First-principles data

1. monoclinic HfV2F8 [C2/m], at a temperature of 600 K: r2SCAN+U frequency below which heat is carried in 100 nm grains (50%) 57 cm-1, frequency below which heat is carried in 100 nm grains (90%) 210 cm-1
2. CdBeS2 [I-42d], at 300 K: DFT (r2SCAN) frequency below which heat is carried in 100 nm grains (50%) 57 cm-1, frequency below which heat is carried in 100 nm grains (90%) 220 cm-1
3. NbRhSn half-Heusler, at a temperature of 300 K: DFT (r2SCAN) frequency below which heat is carried in 100 nm grains (50%) 96 cm-1, frequency below which heat is carried in 100 nm grains (90%) 180 cm-1
4. Sr3N2 [R-3], at 300 K: DFT (r2SCAN) frequency below which heat is carried in 100 nm grains (50%) 57 cm-1, frequency below which heat is carried in 100 nm grains (90%) 147 cm-1
5. orthorhombic MoCr2Si6 [C222], at a temperature of 600 K: DFT (r2SCAN) frequency below which heat is carried in 100 nm grains (50%) 161 cm-1, frequency below which heat is carried in 100 nm grains (90%) 310 cm-1
6. Li8CoO6 [P63cm], at 300 K: r2SCAN+U frequency below which heat is carried in 100 nm grains (50%) 100 cm-1, frequency below which heat is carried in 100 nm grains (90%) 217 cm-1
7. hexagonal WMoTe2S2 [P-6m2], at a temperature of 300 K: r2SCAN+rVV10 frequency below which heat is carried in 100 nm grains (50%) 90 cm-1, frequency below which heat is carried in 100 nm grains (90%) 134 cm-1
8. monoclinic CrGeS3 [P21/m], at a temperature of 300 K: r2SCAN+rVV10 frequency below which heat is carried in 100 nm grains (50%) 84 cm-1, frequency below which heat is carried in 100 nm grains (90%) 173 cm-1
9. rhombohedral Ba3TeO6 (barium orthotellurate) [R-3], at a temperature of 600 K: DFT (r2SCAN) frequency below which heat is carried in 100 nm grains (50%) 40 cm-1, frequency below which heat is carried in 100 nm grains (90%) 124 cm-1
10. BaTe [Pm-3m], at 300 K: r2SCAN+rVV10 frequency below which heat is carried in 100 nm grains (50%) 54 cm-1, frequency below which heat is carried in 100 nm grains (90%) 84 cm-1